Simulation summary

V5Mo4Rh in P4/mmm, (101) surface, 11.9 Å film by PBEsol => surface energy 3.3 J/m²
BaIn$_2$Ge in #63 by r2SCAN => absorption of a small sphere in water (400 to 700 nm) 15 μm²/μm³, absorption of a small sphere in water (700 to 1350 nm) 5.0 μm²/μm³
ScHf$_3$Ru$_4$ in #47 by r2SCAN => plasma frequency 4.95 eV, rms Fermi velocity 8.44 ×10⁵ m/s, resistivity times mean free path 17.5 ×10⁻¹⁶ Ω m², lowest plasma frequency 4.59 eV, highest plasma frequency 5.19 eV, resistivity times mean free path along best axis 15.3 ×10⁻¹⁶ Ω m²
Na$_2$Y$_2$ZrSe$_6$ in #12 by r2SCAN+rVV10 shifted to the HSE06 gap => refractive index at 589 nm (perpendicular to the ab plane) 2.56, refractive index at 589 nm (along a) 2.88, refractive index at 589 nm (along b) 2.91
NbIrSi in #62, n-type carriers by r2SCAN with spin–orbit coupling (remark: The undoped crystal's own electrons and holes change the coefficient by 10 μV/K or more up to 10²¹ per cm³ at 300 K, up to 10²¹ at 600 K and up to 10²¹ at 900 K, and the second set's often at heavier doping and lower temperature too. Those values, of which some even have their sign reversed, hang on the overlap, and on giving electrons and holes the same relaxation time. HSE06 gives these bands no gap) => highest power factor over relaxation time (300 K) 0.00097 ×10¹⁰ W/(m K² s), highest power factor over relaxation time (600 K) 0.26 ×10¹⁰ W/(m K² s), highest power factor over relaxation time (900 K) 0.82 ×10¹⁰ W/(m K² s)
In4SbAs3 in Pm-3m by r2SCAN => volume 24 Å³ per atom
Rb6AuH3Cl2 in C2/m by r2SCAN+rVV10 => electrons per atom (filled shells, Rb 4p) 6.0, band centre from the valence band top (filled shells, Rb 4p) -10.27 eV, electrons per atom (filled shells, Au 5d) 10, band centre from the valence band top (filled shells, Au 5d) -1.65 eV, electrons per atom (filled shells, H 1s) 1.6, band centre from the valence band top (filled shells, H 1s) -0.20 eV
WMoSe$_4$ in #187, hole carriers by r2SCAN with spin–orbit coupling (remark: The undoped crystal's own electrons and holes change the coefficient by 10 μV/K or more up to 10¹⁸ per cm³ at 900 K, and the second set's often at heavier doping and lower temperature too. Those values hang on the gap, and on giving electrons and holes the same relaxation time. r2SCAN usually makes a gap too narrow. HSE06 gives these bands a gap of 1.30 eV) => Seebeck coefficient at 300 K (doping 1e+18 per cm³) 512 μV/K, Seebeck coefficient at 300 K (doping 1e+19 per cm³) 318 μV/K, Seebeck coefficient at 300 K (doping 1e+20 per cm³) 146 μV/K, Seebeck coefficient at 300 K (doping 1e+21 per cm³) 30 μV/K
Na$_2$TiV$_2$S$_6$ in #12 by r2SCAN => field gradient Vzz (Na) -0.54 ×10²¹ V/m², field gradient's asymmetry (Na) 0.34, quadrupole coupling size (Na) 1.36 MHz, highest NQR line (Na) 0.691 MHz, field gradient Vzz (Ti) 2.55 ×10²¹ V/m², field gradient's asymmetry (Ti) 0.34
MgPt$_6$Sn in #123 by r2SCAN => permittivity at 633 nm (ε1) 3.8, permittivity at 633 nm (ε2) 34
Sc5Ge3 in Fmmm, neutral H interstitial, 32-atom cell, Ge-rich by PBEsol => formation energy -1.2 eV
Ti$_2$NbRu$_3$ in #123 by LDA => density of states within about 0.4 eV of the Fermi level 0.604 states/eV per atom
GeSiAs$_2$ in #8 by HSE06 with spin-orbit coupling where it matters, over all directions => mean electron effective mass 0.37 electron masses
RbLaMo$_2$O$_8$ in #126 by r2SCAN => energy above hull 0.0 meV/atom, cohesive energy 5.86 eV/atom, density 4.59 g/cm³
Y$_4$AgBiS$_8$ in #160, absolute temperature 600 K by r2SCAN+rVV10 => lattice thermal conductivity 0.92 W/(m K), isotopically pure lattice thermal conductivity 0.92 W/(m K), lattice thermal conductivity in 100 nm grains 0.76 W/(m K), lattice thermal diffusivity 0.59 mm²/s, isochoric heat capacity 1.56 MJ/(m³ K), heat capacity weighted anharmonic linewidth percent of frequency 5.6
SrCaMg$_4$BiSb$_3$ in #156 by r2SCAN => formation energy -0.9 eV per atom
C23H24Cl2CoN5O2P in P1 by r2SCAN+rVV10 => electron density of states mass 6.8 m_e, effective density of conduction states at 300 K 4.4e+20 per cm³, distance to the next conduction band of its spin 0.22 eV, distance to the conduction bottom of the other spin 0.35 eV, hole density of states mass 11 m_e, effective density of valence states at 300 K 9.2e+20 per cm³
MgHgSe2 in Pmn21 by LAK (remark: doubtful: it includes the strain energy of another functional's geometry) => formation energy -0.6 eV per atom
LaPt in #63, La 3d level, reference: fcc lanthanum, in space group 225 by r2SCAN => initial state part of the shift -0.33 eV
CaMgIn in #194 by r2SCAN => wavelength (dip in reflectance) 460 nm, reflectance (dip in reflectance) 45 %
Fe$_3$Ni$_2$Pt$_4$ in #12 by r2SCAN => shear modulus 81.5 GPa, Young's modulus 217 GPa, Poisson ratio 0.33, density 14.7 g/cm³, hydrostatic bulk modulus 216 GPa, universal anisotropy index 0.76
TiPd$_8$Cu$_2$ in #12 by r2SCAN => reflectance (450 nm) 64 %, reflectance (550 nm) 67 %, reflectance (633 nm) 70 %, reflectance (650 nm) 71 %
Cs$_3$Bi$_2$I$_6$Cl$_3$ in #164, structure relaxed with r2SCAN+rVV10 by DD-RSH-CAM with spin-orbit coupling => theoretical band gap 2.7 eV [experiment: band gap 2.07 eV]
TiVSi$_4$ in #181 by r2SCAN => density 4.43 g/cm³, energy above competing phases 20 meV/atom, cohesive energy 5.16 eV/atom, states at Fermi level 0.27 per eV per atom
YP$_3$O$_9$ in #20, absolute temperature 300 K by r2SCAN => cubic forces at classical thermal displacements percent of harmonic 13
K$_2$LiCaBr$_5$ in #36 by r2SCAN+rVV10 => theoretical least direct gap 4.99 eV
VTe$_4$ in #124 by r2SCAN+rVV10 => elastic constant (C11) 90.8 GPa, elastic constant (C12) 23.3 GPa, elastic constant (C13) 4.6 GPa, elastic constant (C33) 80.0 GPa, elastic constant (C44) 9.6 GPa, elastic constant (C66) 33.2 GPa
BaSr$_2$MoN$_4$ in #31 by r2SCAN => volume 20 Å³ per atom
filled skutterudite BaRu$_4$As$_{12}$ by r2SCAN => mean Bader charge (Ba) 1.30 e, mean Bader charge (Ru) -0.05 e, mean Bader charge (As) -0.09 e
Ba4SrTe5 in I4/mmm by DD-RSH-CAM => theoretical band gap 2.7 eV
AgZn$_2$GaAl in #11 by r2SCAN => permittivity at 633 nm (ε1) -18, permittivity at 633 nm (ε2) 33
AgGaS$_2$ in #160 by LDA => energy relative to the P3m1 structure 43.23 meV/atom